Ba3Ga2ZrO8 (P-3m1, no. 164) by DFT-r2SCAN => electron density-of-states effective mass 0.73 m_0, effective density of states for electrons at room temperature 1.6e+19 per cm³, spacing of the two lowest CBs 0.04 eV, hole effective mass 5.2 m_0, m*_DOS,h 7.3 m_0, effective DOS N_v (T = 300 K) 5e+20 per cm³
Mg2Ir2Al (P4/mbm, no. 127) by DFT-r2SCAN => spectral reflectance R(λ) at 450 nm 48 %, spectral reflectance R(λ) at 550 nm 58 %, spectral reflectance R(λ) at 633 nm 54 %, spectral reflectance R(λ) at 650 nm 53 %
cuprite Cu2O(110) covered by cubic GaP(110) by r2SCAN+rVV10 => work of separation 1.06 J/m², shortest interatomic distance across the interface 2.15 Å
ZnCdSi2As4 (I-4, no. 82) by PBEsol+D3(BJ) (remark: doubtful: it includes the strain energy of another functional's geometry) => enthalpy of formation -0.07 eV per atom
cobalt monoboride (Pnma, no. 62) by PBEsol+DMFT => largest long-lived d-shell local moment in the paramagnetic state 0.055 Bohr magnetons, maximum short-time (τ = 0) d-shell moment 1.401 Bohr magnetons, mass enhancement factor 1.287
HoAl3 (R-3m, no. 166) by DFT-r2SCAN (remark: metallic, and in good metals electrons carry most of the heat) => B/G 1.23, speed of sound (longitudinal) 5.66 km s⁻¹, transverse acoustic velocity 3.54 km s⁻¹, average speed of sound 3.90 km s⁻¹, Debye temperature θ_D 436 K, minimum lattice thermal conductivity 1.0 W m-1 K-1
AgCuNiF6 (P-1, no. 2) by r2SCAN+U => ΔE_hull 25 meV per atom, volumetric mass density 5.05 g/cm^3
Hf2PTe (P63/mmc) by DFT-r2SCAN => V_zz at the Te nucleus 6.48 ×10²¹ V/m², EFG asymmetry parameter η at the Te site 0.00
GdNi(SO4)(OH)3 (Pnma, no. 62) by r2SCAN+U shifted to the HSE06 gap => zero-frequency electronic refractive index 1.70, electronic dielectric constant 2.88, index of refraction at 589 nm 1.71, long-wavelength birefringence 0.021, Δn at 589 nm 0.022, Abbe coefficient 68
carbon oxysulfide (R3m, no. 160) by r2SCAN and r2SCAN+rVV10 (remark: signs depend on the cell's orientation) => Pockels coefficient r51 1.78 pm/V, Pockels coefficient r13 -0.95 pm/V, Pockels coefficient r22 -0.43 pm/V, Pockels coefficient r33 0.34 pm/V
marcasite-type ruthenium ditelluride by DFT-r2SCAN => u_rms(Ru) along a at 298 K 0.058 Å, root mean square displacement (RMSD) of Ru along the crystallographic b axis at 298 K 0.056 Å, root-mean-square displacement of ruthenium along the c axis at 298 K 0.059 Å, u_rms(Te) along a at 298 K 0.063 Å, root mean square displacement (RMSD) of Te along the crystallographic b axis at 298 K 0.061 Å, root-mean-square displacement of tellurium along the c axis at 298 K 0.064 Å
Ba6GaBiSb (P-6, no. 174) by SevenNet-0 (machine-learned potential) => volume per atom 43.5 Å³ per atom
Zr3Ag4 (I4/mmm, no. 139) by DFT-r2SCAN => elastic constant C11 150 GPa, elastic constant C12 107 GPa, elastic constant C13 95.1 GPa, elastic constant C33 166 GPa, elastic constant C44 66.5 GPa, elastic constant C66 79.3 GPa
rhombohedral Tl2O(0001) covered by B27-TiB(001) by r2SCAN+rVV10 (remark: this method failed a lab check: work of separation) => work of separation 1.25 J/m²
AgCuSnTe3 (P21/m) by r2SCAN+rVV10 => average Ag Bader charge 0.17 e, average Cu Bader charge 0.15 e, average Sn Bader charge 0.69 e, average Te Bader charge -0.33 e
C16H12Cl2F2N2 (P2_1/c, no. 14) by r2SCAN+rVV10 => ΔE_hull 338 meV per atom, energy of cohesion 4.99 eV per atom, volumetric mass density 1.62 g/cm^3